formula, symmetry, system, theory, remark, result
Ta4NbGe, Amm2, -, r2SCAN meta-GGA, -, "N(E) within ~0.4 eV of E_F 0.728 states/eV per atom; energy of mixing ΔE_mix (reference states: Nb₅Ge and Ta₅Ge, both in space group Cmmm) 2.245 meV/atom"
IrCo3Al4, P4/mmm, "neutral Ir vacancy, 32-atom cell", DFT (PBEsol), "doubtful: the average over energy may be far from the value at the Fermi level itself, and can even change the other way", N(E) within ~0.4 eV of E_F 0.415 states/eV per atom
Hf4AgHgN2, P-6m2, 1 + 1 superlattice, LDA+SOC, -, N(E) within ~0.4 eV of E_F 0.470 states/eV per atom
CaLaCo4, F-43m, -, MVS, -, N(E) within ~0.4 eV of E_F 1.108 states/eV per atom; spin polarization around the Fermi energy -68.51 %; highest spin magnetic moment among all atomic sites 1.700 Bohr magnetons
rhombohedral Pt₂NiAl₃, "R3m, No. 160", "neutral Pt vacancy defect (next to 5 Al and 3 Ni), 24-atom cell", DFT (PBEsol), -, N(E) within ~0.4 eV of E_F 0.542 states/eV per atom
tetragonal MnPd₅As, "P4/mmm, No. 123", "-3% biaxial strain in the (001) plane, other dimensions held", r2SCAN meta-GGA, not the ground state, N(E) within ~0.4 eV of E_F 0.339 states/eV per atom; highest spin magnetic moment among all atomic sites 4.157 Bohr magnetons
tetragonal Ti₄ZnRh, "P4/nmm, No. 129", +0.75% uniaxial strain along [110], DFT (PBEsol), -, N(E) within ~0.4 eV of E_F 0.740 states/eV per atom; E_strain 0.288 meV/atom; applied uniaxial stress (σ > 0 for tension) 1.150 GPa
triclinic Cu₂C₃S₃, "P-1, No. 2", at 12 GPa, r2SCAN meta-GGA, -, N(E) within ~0.4 eV of E_F 0.273 states/eV per atom